Ni2As3 (R-3c) | r²SCAN | CIELAB lightness L* 82 | CIE a* -1 | color parameter b* 1 | C*ab 1
NbCuGeSi (P4/nmm) | r²SCAN | CIELAB lightness L* 79 | CIE a* 1 | color parameter b* 2 | C*ab 2
ZrAu3Zn2 (P-3m1) | r²SCAN | CIELAB lightness L* 81 | CIE a* -2 | color parameter b* 5 | C*ab 5
La2Pd15Au2 (R-3m) | r²SCAN | CIELAB lightness L* 79 | CIE a* 0.00 | color parameter b* 1 | C*ab 1
AlGeTe3 (Cmc2_1) | r2SCAN+rVV10 | CIELAB lightness L* 66 | CIE a* -3 | color parameter b* -8 | C*ab 9
Pd8InGe2 (C2/m) | r²SCAN | CIELAB lightness L* 79 | CIE a* 2 | color parameter b* 6 | C*ab 6
Ca2InSn5 (Pbam) | r²SCAN | CIELAB lightness L* 93 | CIE a* -1 | color parameter b* 1 | C*ab 1
La3Mg3PdIn2 (P-62m) | r²SCAN | CIELAB lightness L* 81 | CIE a* -1 | color parameter b* 5 | C*ab 5
Li5Zn2Al2 (P-3m1) | r²SCAN | CIELAB lightness L* 68 | CIE a* 18 | color parameter b* -4 | C*ab 19
LaMg5Sn2 (Immm) | r²SCAN | CIELAB lightness L* 80 | CIE a* 1 | color parameter b* -4 | C*ab 5
BaRh2GeP (I4mm) | r²SCAN | CIELAB lightness L* 72 | CIE a* -2 | color parameter b* 8 | C*ab 8
Sr3Mg9Ag2 (Immm) | r²SCAN | CIELAB lightness L* 89 | CIE a* 0.00 | color parameter b* 6 | C*ab 6
DyFe2B2 (I4/mmm) | r²SCAN | CIELAB lightness L* 74 | CIE a* -2 | color parameter b* 1 | C*ab 2
Mg5In6Al (Immm) | r²SCAN | CIELAB lightness L* 94 | CIE a* 0.00 | color parameter b* -1 | C*ab 1
Ca3Pd4Zn4 (Immm) | r²SCAN | CIELAB lightness L* 85 | CIE a* -1 | color parameter b* 10 | C*ab 10
Zr2Nb2Ru (I4/mmm) | r²SCAN | CIELAB lightness L* 81 | CIE a* -1 | color parameter b* 2 | C*ab 2